Computed values

| compound | space group | system | theory | remark | result |
|---|---|---|---|---|---|
| defect chalcopyrite CdAl₂Te₄ | - | substitutional Mg on the Al site (MgAl), growth environment most conducive to this defect, lattice site 2c (0, 0.5, 0.25) | r2SCAN+rVV10 with HSE06 band edges | further charges may be stable | formation energy with Fermi level at valence band top (charge 0) 1.00 eV; formation energy with Fermi level at valence band top (charge -1) 1.43 eV |
| rhombohedral ZnAlSbTe | #160 | Sb vacancy (VSb), at the defect's most favorable μ limit | r2SCAN+rVV10 with HSE06 band edges | further charges may be stable | formation energy with Fermi level at valence band top (charge +3) 2.48 eV; formation energy with Fermi level at valence band top (charge +2) 2.72 eV; formation energy with Fermi level at valence band top (charge +1) 2.50 eV; formation energy with Fermi level at valence band top (charge 0) 3.16 eV; formation energy with Fermi level at valence band top (charge -1) 3.93 eV; formation energy with Fermi level at valence band top (charge -2) 5.34 eV |
| rhombohedral Ga₃O₃(PO₄) | #160 | H at an interstitial site (Hᵢ), at the defect's most favorable μ limit | r2SCAN with HSE06 band edges | - | formation energy with Fermi level at valence band top (charge +1) -2.21 eV; formation energy with Fermi level at valence band top (charge -1) 6.67 eV |
| α-Ge₃N₄ | - | N vacancy (VN), Wyckoff 6c, x = 0.0, y = 0.68, z = 0.04, at equilibrium with the competing phases the host would decompose into | r2SCAN with HSE06 band edges | further charges may be stable | formation energy with Fermi level at valence band top (charge +1) 0.85 eV; formation energy with Fermi level at valence band top (charge 0) 2.71 eV; formation energy with Fermi level at valence band top (charge -1) 5.10 eV; formation energy with Fermi level at valence band top (charge -2) 8.86 eV; formation energy with Fermi level at valence band top (charge -3) 13.00 eV |
| ferroelectric LiTaO₃ | - | interstitial Ta (Taᵢ), at the defect's most favorable μ limit | r2SCAN with HSE06 band edges | further charges may be stable | formation energy with Fermi level at valence band top (charge +5) -18.38 eV; formation energy with Fermi level at valence band top (charge +4) -14.10 eV; formation energy with Fermi level at valence band top (charge +3) -9.77 eV; formation energy with Fermi level at valence band top (charge +2) -5.18 eV |
| CsTbZnSe3 | Cmcm | Fe on Zn's site, in the growth that favours it most | r2SCAN+rVV10 with HSE06 band edges | - | formation energy with Fermi level at valence band top (charge +1) -0.78 eV; formation energy with Fermi level at valence band top (charge 0) 0.23 eV; formation energy with Fermi level at valence band top (charge -1) 2.16 eV; formation energy with Fermi level at valence band top (charge -2) 5.29 eV |
| hexagonal La₃MgAlS₇ | #173 | substitutional Be on the Al site (BeAl), at the defect's most favorable μ limit | r2SCAN with HSE06 band edges | - | formation energy with Fermi level at valence band top (charge +1) 0.68 eV; formation energy with Fermi level at valence band top (charge -1) 1.94 eV |
| alpha-SnO | P4/nmm | Sb on Sn's site, in the growth that favours it most | r2SCAN+rVV10 with HSE06 band edges | further charges may be stable | formation energy with Fermi level at valence band top (charge 0) 0.98 eV |
| Sr2ZnPdO5 | Cmc21 | Li on Sr's site, site 4a at 0 0.1 0, in equilibrium with the phases into which the crystal would decompose | r2SCAN with HSE06 band edges | - | formation energy with Fermi level at valence band top (charge +1) 0.60 eV; formation energy with Fermi level at valence band top (charge -1) 2.13 eV |
| HgZn2Te3 | Cc | Te on Hg's site, in the growth that favours it most | r2SCAN+rVV10 with HSE06 band edges | - | formation energy with Fermi level at valence band top (charge +2) 1.31 eV; formation energy with Fermi level at valence band top (charge +1) 1.39 eV; formation energy with Fermi level at valence band top (charge 0) 1.79 eV; formation energy with Fermi level at valence band top (charge -1) 2.88 eV; formation energy with Fermi level at valence band top (charge -2) 4.03 eV |
| PbSb2O6-type CaSb₂O₆ | #162 | H at an interstitial site (Hᵢ), at the defect's most favorable μ limit | r2SCAN with HSE06 band edges | further charges may be stable | formation energy with Fermi level at valence band top (charge +1) -2.65 eV; formation energy with Fermi level at valence band top (charge -1) 7.07 eV |
| Ag3PS4 | Pmn21 | As on S's site, site 4b at 0.22 0.66 0.57, in the growth that favours it most | r2SCAN with HSE06 band edges | further charges may be stable | formation energy with Fermi level at valence band top (charge 0) 0.95 eV; formation energy with Fermi level at valence band top (charge -1) 2.08 eV |
| rhombohedral MgCdTeSe | #160 | substitutional Nd on the Cd site (NdCd), at the defect's most favorable μ limit | r2SCAN+rVV10 with HSE06 band edges | further charges may be stable | formation energy with Fermi level at valence band top (charge +1) 0.46 eV; formation energy with Fermi level at valence band top (charge -1) 3.89 eV; formation energy with Fermi level at valence band top (charge -2) 6.41 eV |
| ullmannite-type BiIrSe | - | substitutional N on the Se site (NSe), at the defect's most favorable μ limit | r2SCAN with HSE06 band edges | - | formation energy with Fermi level at valence band top (charge +3) 3.19 eV; formation energy with Fermi level at valence band top (charge +2) 3.75 eV; formation energy with Fermi level at valence band top (charge +1) 3.62 eV; formation energy with Fermi level at valence band top (charge 0) 4.17 eV; formation energy with Fermi level at valence band top (charge -1) 4.83 eV |
| V2O5 | C2/m | N on O's site, site 4i at 0.32 0 1.0, in equilibrium with the phases into which the crystal would decompose | r2SCAN+rVV10 with HSE06 band edges | - | formation energy with Fermi level at valence band top (charge +2) 0.35 eV |
| cubic CaIn₂O₄ | #227 | In vacancy (VIn), at the defect's most favorable μ limit | r2SCAN with HSE06 band edges | - | formation energy with Fermi level at valence band top (charge +2) 4.71 eV; formation energy with Fermi level at valence band top (charge +1) 5.06 eV; formation energy with Fermi level at valence band top (charge 0) 6.22 eV; formation energy with Fermi level at valence band top (charge -2) 9.13 eV; formation energy with Fermi level at valence band top (charge -3) 11.46 eV |
| rocksalt BaTe | - | substitutional K on the Ba site (KBa), at the defect's most favorable μ limit | r2SCAN+rVV10 with HSE06 band edges | further charges may be stable | formation energy with Fermi level at valence band top (charge +1) 1.56 eV; formation energy with Fermi level at valence band top (charge 0) 0.96 eV; formation energy with Fermi level at valence band top (charge -1) 1.16 eV |
| monoclinic NaErO₂ | #15 | Er vacancy (VEr), at (0, 0.31, 0.25), Wyckoff 4e, for the growth condition that minimizes the defect's E_f | r2SCAN with HSE06 band edges | further charges may be stable | formation energy with Fermi level at valence band top (charge +3) 4.17 eV; formation energy with Fermi level at valence band top (charge +2) 3.93 eV; formation energy with Fermi level at valence band top (charge +1) 4.26 eV; formation energy with Fermi level at valence band top (charge 0) 5.31 eV; formation energy with Fermi level at valence band top (charge -1) 6.89 eV; formation energy with Fermi level at valence band top (charge -2) 7.09 eV |
| γ-LiBO₂ | - | interstitial Li (Liᵢ), at the defect's most favorable μ limit | r2SCAN with HSE06 band edges | - | formation energy with Fermi level at valence band top (charge +1) -2.40 eV; formation energy with Fermi level at valence band top (charge 0) 6.68 eV |
| orthorhombic ScAlN₂ | #26 | Sc vacancy (VSc), at the defect's most favorable μ limit | r2SCAN with HSE06 band edges | - | formation energy with Fermi level at valence band top (charge +3) 2.62 eV; formation energy with Fermi level at valence band top (charge +2) 3.48 eV; formation energy with Fermi level at valence band top (charge 0) 6.42 eV; formation energy with Fermi level at valence band top (charge -1) 7.79 eV; formation energy with Fermi level at valence band top (charge -2) 9.44 eV; formation energy with Fermi level at valence band top (charge -3) 11.51 eV |
| hexagonal Ba₃(BO₃)P | #194 | substitutional S on the P site (SP), at the defect's most favorable μ limit | r2SCAN with HSE06 band edges | further charges may be stable | formation energy with Fermi level at valence band top (charge +1) -1.12 eV; formation energy with Fermi level at valence band top (charge 0) 1.09 eV |
| Zn3WN4 | Pmn21 | Al on Zn's site, site 4b at 0.25 0.33 0.5, in equilibrium with the phases into which the crystal would decompose | r2SCAN with HSE06 band edges | further charges may be stable | formation energy with Fermi level at valence band top (charge +1) -1.86 eV; formation energy with Fermi level at valence band top (charge 0) 1.44 eV |
| rhombohedral Bi₆SeO₁₂ | #148 | interstitial Bi (Biᵢ), at the chemical potentials of the host's decomposition phases | r2SCAN with HSE06 band edges | further charges may be stable | formation energy with Fermi level at valence band top (charge +5) -2.31 eV; formation energy with Fermi level at valence band top (charge +4) -1.53 eV; formation energy with Fermi level at valence band top (charge +3) -0.99 eV; formation energy with Fermi level at valence band top (charge +2) -0.13 eV; formation energy with Fermi level at valence band top (charge +1) 0.84 eV |
| monoclinic Rb₂NaAl₆F₂₁ | #5 | substitutional Mg on the Na site (MgNa), at the defect's most favorable μ limit | r2SCAN with HSE06 band edges | further charges may be stable; By its imaginary polar vibration the perfect crystal would distort at 0 K, and these numbers are for the undistorted form | formation energy with Fermi level at valence band top (charge +1) -6.79 eV |
| rhombohedral Y₂(CN₂)₃ | #167 | substitutional Ca on the Y site (CaY), at the chemical potentials of the host's decomposition phases | r2SCAN with HSE06 band edges | further charges may be stable | formation energy with Fermi level at valence band top (charge 0) 2.52 eV; formation energy with Fermi level at valence band top (charge -1) 3.74 eV |
| orthorhombic Sb₂Se₃ | - | H at an interstitial site (Hᵢ), at the defect's most favorable μ limit | r2SCAN+rVV10 with HSE06 band edges | further charges may be stable; The perfect crystal gains by a distortion that a defect or a carrier set off in another calculation, so it is probably unstable at 0 K, and these numbers are for the undistorted form | formation energy with Fermi level at valence band top (charge +1) 0.43 eV; formation energy with Fermi level at valence band top (charge -1) 1.98 eV |
| rhombohedral CdIn₄P₄Se | #160 | Se vacancy (VSe), at the defect's most favorable μ limit | r2SCAN+rVV10 with HSE06 band edges | - | formation energy with Fermi level at valence band top (charge +2) 0.72 eV; formation energy with Fermi level at valence band top (charge +1) 1.23 eV; formation energy with Fermi level at valence band top (charge 0) 1.29 eV; formation energy with Fermi level at valence band top (charge -1) 2.57 eV; formation energy with Fermi level at valence band top (charge -2) 4.06 eV |
| orthorhombic Rb₂ZnH₄ | #62 | substitutional In on the Zn site (InZn), at the chemical potentials of the host's decomposition phases | r2SCAN with HSE06 band edges | - | formation energy with Fermi level at valence band top (charge +1) -1.42 eV; formation energy with Fermi level at valence band top (charge 0) 2.38 eV; formation energy with Fermi level at valence band top (charge -1) 6.26 eV |
| rhombohedral HgInAsSe | #160 | Hg vacancy (VHg), at the defect's most favorable μ limit | r2SCAN+rVV10 with HSE06 band edges | further charges may be stable | formation energy with Fermi level at valence band top (charge +2) 2.30 eV; formation energy with Fermi level at valence band top (charge -1) 2.01 eV; formation energy with Fermi level at valence band top (charge -2) 2.33 eV |
| tetragonal Mg₂ZnN₂ | #139 | Zn vacancy (VZn), at the chemical potentials of the host's decomposition phases | r2SCAN with HSE06 band edges | further charges may be stable | formation energy with Fermi level at valence band top (charge +4) -0.26 eV; formation energy with Fermi level at valence band top (charge +3) -0.16 eV; formation energy with Fermi level at valence band top (charge +2) 0.34 eV; formation energy with Fermi level at valence band top (charge +1) 1.52 eV; formation energy with Fermi level at valence band top (charge 0) 2.79 eV; formation energy with Fermi level at valence band top (charge -1) 4.02 eV |
| cubic Sr(NO₃)₂ | #205 | Li at an interstitial site (Liᵢ), at the chemical potentials of the host's decomposition phases | r2SCAN with HSE06 band edges | further charges may be stable | formation energy with Fermi level at valence band top (charge +1) -2.30 eV; formation energy with Fermi level at valence band top (charge 0) 1.96 eV |
| rhombohedral Mg₄HgS₅ | #160 | Hg antisite on the S site (HgS), 3a site (0, 0, 0.95), most favorable growth conditions for the defect | r2SCAN with HSE06 band edges | further charges may be stable | formation energy with Fermi level at valence band top (charge +2) -0.47 eV; formation energy with Fermi level at valence band top (charge +1) 0.89 eV; formation energy with Fermi level at valence band top (charge 0) 1.81 eV; formation energy with Fermi level at valence band top (charge -1) 4.09 eV; formation energy with Fermi level at valence band top (charge -2) 6.23 eV; formation energy with Fermi level at valence band top (charge -3) 9.40 eV |